DFT results

AlGa₃Te₂SSe (Cm, no. 8)
functional: PET-OMAD-S+D3(BJ) (machine-learned potential)
conventional cell volume: 800.7 Å³
number of atoms in the cell: 32

Lu₂Sn (P6₃/mmc, no. 194)
functional: PBEsol
conventional cell volume: 147.9 Å³
number of atoms in the cell: 6
volume per atom: 24.64 Å³

Ca₃Hg₃Sb₄ (P2₁/m, no. 11)
functional: r²SCAN
conventional cell volume (20 atoms): 591.0 Å³

C₁₃H₉FN₄O₄ (P1̄, no. 2)
functional: r2SCAN+rVV10
conventional cell volume (Z = 2): 601.4 Å³

Ba2Ca2LiMg3Zn4 (Pm)
functional: SevenNet-0 (machine-learned potential)
conventional cell volume (Z = 1): 322.2 Å³

PbSi₂C₂Sn (Imm2, no. 44)
functional: PBEsol
conventional cell volume: 215.5 Å³
number of atoms in the cell: 12

InBP₂ (R3m, no. 160)
functional: PET-MAD-S 1.6 (machine-learned potential)
conventional cell volume (hexagonal axes, 12 atoms): 218.3 Å³

hexagonal close-packed elemental ruthenium
functional: HSE06
conventional cell volume (2 atoms): 26.43 Å³

RbKAu₂Se₂ (Amm2, no. 38)
functional: r²SCAN
conventional cell volume: 379.0 Å³
number of formula units Z: 2
volume per atom: 31.58 Å³

MnO (manganous oxide) (R3m, no. 160)
functional: r²SCAN
conventional cell volume (hexagonal axes): 77.38 Å³
number of formula units Z: 3
volume per atom: 12.90 Å³

AgCu₃V₂F₁₂ (Cmmm, no. 65)
functional: PBE+U
conventional cell volume (Z = 2): 487.4 Å³
volume per atom: 13.54 Å³

RbKHf₄Sb₄ON (P4/mmm, no. 123)
functional: r²SCAN
conventional cell volume (Z = 2): 632.4 Å³

VO₂ (vanadium(IV) oxide) (Fm3̄m, no. 225)
functional: LDA+U
conventional cell volume (Z = 4): 103.0 Å³

fcc copper
functional: MS-PBEl
conventional cell volume: 45.50 Å³
number of atoms in the cell: 4

Li₂In (Cmcm, no. 63)
functional: LDA
conventional cell volume: 204.9 Å³
number of formula units Z: 4

PdRuCo₈ (P2/m, no. 10)
functional: MACE-MPA-0 (machine-learned potential)
conventional cell volume: 118.1 Å³
number of formula units Z: 1